First-principles data

We ran PET-OMAD-S (machine-learned potential) on Cd2GeSiAsP3 (space group P1) and found that its volume of the conventional unit cell (8 atoms) is 177.3 Å³.
We ran r2SCAN meta-GGA on Cd2SeTe (space group Pmn21) and found that its cell volume V is 255.7 Å³ and its number of formula units Z is 2.
When Co7RhNi2 (space group P3m1) is calculated with GGA-PBEsol, the unit-cell volume (10 atoms) is 108.0 Å³ and the volume per atom is 10.80 Å³.
When MnCoPd (space group I4mm) is calculated with GGA-PBEsol, the volume of the conventional unit cell is 75.04 Å³ and the number of formula units Z is 2.
When In3AlN2As2 (space group P3m1) is calculated with PET-MAD-S 1.6 (machine-learned potential), the unit cell volume is 159.4 Å³, the number of formula units Z is 1 and the volume per atom is 19.93 Å³.
We ran r2SCAN meta-GGA on Mg3PdIn2 (space group Cmmm) and found that its volume of the unit cell (Z = 4) is 483.8 Å³ and its volume per atom is 20.16 Å³.
We ran r2SCAN meta-GGA on B2TeSe (space group R3m) and found that its volume of the conventional unit cell (hexagonal axes) is 232.7 Å³, its number of formula units Z is 3 and its volume per atom is 19.39 Å³.
We ran r2SCAN meta-GGA on Hg3S2Se (space group P63mc) and found that its cell volume (12 atoms) is 326.5 Å³ and its volume per atom is 27.21 Å³.
We ran DFT-LDA on CuAu-type copper gallium sulfide and found that its volume of the unit cell (4 atoms) is 71.16 Å³ and its volume per atom is 17.79 Å³.
We ran r2SCAN meta-GGA on LaRhAs (space group P63/mmc) and found that its conventional cell volume is 132.2 Å³, its number of formula units Z is 2 and its volume per atom is 22.03 Å³.
We ran r2SCAN meta-GGA on MgHfN2 (space group P-6) and found that its unit-cell volume (Z = 3) is 200.3 Å³ and its volume per atom is 16.69 Å³.
We ran r2SCAN meta-GGA on KMgPO4·6H2O (space group Pmn21) and found that its conventional cell volume (50 atoms) is 464.0 Å³.
When Tc3Pt (space group P63/mmc) is calculated with r2SCAN meta-GGA, the unit cell volume is 114.9 Å³, the number of atoms in the cell is 8 and the volume per atom is 14.36 Å³.
When CoCuSn2 (space group P-3m1) is calculated with GGA-PBEsol, the unit cell volume (4 atoms) is 69.12 Å³ and the volume per atom is 17.28 Å³.
We ran rev-vdW-DF2 on 2H-tungsten disulfide (space group P63/mmc) and found that its unit-cell volume is 107.9 Å³ and its number of formula units Z is 2.
We ran PW91 on silver (space group Im-3m) and found that its cell volume V is 35.55 Å³ and its number of atoms in the cell is 2.
When boron phosphide (space group P63/mmc) is calculated with rVV10, the volume of the unit cell (Z = 2) is 66.40 Å³.
When Na5V7O14 (space group P1) is calculated with r2SCAN+U, the unit cell volume (Z = 1) is 289.6 Å³.
When CdHgSeTe (space group Pmm2) is calculated with r2SCAN+rVV10, the volume of the unit cell is 127.3 Å³ and the number of atoms in the cell is 4.
When GaAl3N4 (space group P3m1) is calculated with r2SCAN meta-GGA, the unit cell volume is 85.21 Å³ and the number of formula units Z is 1.
We ran LDA+U on CaZn (space group Pm-3m) and found that its cell volume V (Z = 1) is 44.64 Å³.
When K2PbF4 (space group Pbam) is calculated with r2SCAN meta-GGA, the unit cell volume (Z = 2) is 268.9 Å³.
We ran HSE06 hybrid DFT on aluminum diboride (space group P6/mmm) and found that its volume of the unit cell (3 atoms) is 25.37 Å³.
When wurtzite AlN (space group P63mc) is calculated with GGA-PBE, the volume of the conventional unit cell is 42.58 Å³, the number of atoms in the cell is 4 and the volume per atom is 10.65 Å³.